DFT results

DFT-r2SCAN gives W2V11 in R-3m a distance to the convex hull of 56 meV atom⁻¹, a cohesive energy of the solid of 5.16 eV atom⁻¹, an electronic DOS g(EF) of 0.59 per eV per atom, a bare electronic specific heat coefficient γ of 17.9 mJ/(mol K²), a ρ of 8.46 g cm⁻³ and a ΔHf (incl. SOC) of 0.026 eV atom⁻¹. r2SCAN+rVV10 gives Bi5InNb3 in P6/mmm a distance to the convex hull of 99 meV atom⁻¹, a cohesive energy of the solid of 3.92 eV atom⁻¹, an electronic DOS g(EF) of 0.60 per eV per atom, a bare electronic specific heat coefficient γ of 12.78 mJ/(mol K²), a ρ of 9.26 g cm⁻³ and a ΔHf (incl. SOC) of 0.069 eV atom⁻¹. DFT-r2SCAN predicts that AlAg2La in Pnma has a distance to the convex hull of 43 meV atom⁻¹, a cohesive energy of the solid of 3.64 eV atom⁻¹, an electronic DOS g(EF) of 0.58 per eV per atom, a bare electronic specific heat coefficient γ of 5.44 mJ/(mol K²) and a ρ of 7.10 g cm⁻³. DFT-r2SCAN predicts that La2Rh4Ga3 in Cmce has a distance to the convex hull of 16 meV atom⁻¹, a cohesive energy of the solid of 5.11 eV atom⁻¹, an electronic DOS g(EF) of 0.40 per eV per atom, a bare electronic specific heat coefficient γ of 8.46 mJ/(mol K²) and a ρ of 9.13 g cm⁻³. DFT-r2SCAN gives Sc2In in P-62m a distance to the convex hull of 58 meV atom⁻¹, a cohesive energy of the solid of 3.90 eV atom⁻¹, an electronic DOS g(EF) of 0.67 per eV per atom, a bare electronic specific heat coefficient γ of 4.74 mJ/(mol K²) and a ρ of 4.79 g cm⁻³. DFT-r2SCAN predicts that Ir3Sr5O12 in P-62m has a distance to the convex hull of 0.0 meV atom⁻¹, a cohesive energy of the solid of 5.30 eV atom⁻¹, an electronic DOS g(EF) of 0.19 per eV per atom, a bare electronic specific heat coefficient γ of 9.0 mJ/(mol K²), a ρ of 7.24 g cm⁻³ and a ΔHf (incl. SOC) of -2.097 eV atom⁻¹. DFT-r2SCAN gives GaInCoLa2 in P4/mmm a distance to the convex hull of 134 meV atom⁻¹, a cohesive energy of the solid of 3.97 eV atom⁻¹, an electronic DOS g(EF) of 0.54 per eV per atom, a bare electronic specific heat coefficient γ of 6.35 mJ/(mol K²) and a ρ of 6.73 g cm⁻³. DFT-r2SCAN predicts that Sn5In2 in R-3m has a distance to the convex hull of 179 meV atom⁻¹, a cohesive energy of the solid of 2.84 eV atom⁻¹, an electronic DOS g(EF) of 0.52 per eV per atom, a bare electronic specific heat coefficient γ of 8.47 mJ/(mol K²), a ρ of 7.23 g cm⁻³ and a ΔHf (incl. SOC) of 0.182 eV atom⁻¹. DFT-r2SCAN gives Ir3Nb in P63/mmc a distance to the convex hull of 7 meV atom⁻¹, a cohesive energy of the solid of 7.63 eV atom⁻¹, an electronic DOS g(EF) of 0.35 per eV per atom, a bare electronic specific heat coefficient γ of 3.28 mJ/(mol K²), a ρ of 18.76 g cm⁻³ and a ΔHf (incl. SOC) of -0.672 eV atom⁻¹. In the lab, Ir3Nb (L12, Pm-3m) shows a density of 18.8 g/cm³. DFT-r2SCAN predicts that La2Mn3IrSi4 in P-4m2 has a distance to the convex hull of 8 meV atom⁻¹, a cohesive energy of the solid of 5.09 eV atom⁻¹, an electronic DOS g(EF) of 0.41 per eV per atom, a bare electronic specific heat coefficient γ of 9.7 mJ/(mol K²), a ρ of 6.82 g cm⁻³ and a ΔHf (incl. SOC) of -0.756 eV atom⁻¹. DFT-r2SCAN gives Co4FeMn5 in P4/mmm a distance to the convex hull of 166 meV atom⁻¹, a cohesive energy of the solid of 4.03 eV atom⁻¹, an electronic DOS g(EF) of 0.65 per eV per atom, a bare electronic specific heat coefficient γ of 15.4 mJ/(mol K²) and a ρ of 7.92 g cm⁻³. DFT-r2SCAN predicts that CuLaSi3 in I4mm has a distance to the convex hull of 112 meV atom⁻¹, a cohesive energy of the solid of 4.78 eV atom⁻¹, an electronic DOS g(EF) of 0.39 per eV per atom, a bare electronic specific heat coefficient γ of 4.60 mJ/(mol K²) and a ρ of 5.36 g cm⁻³.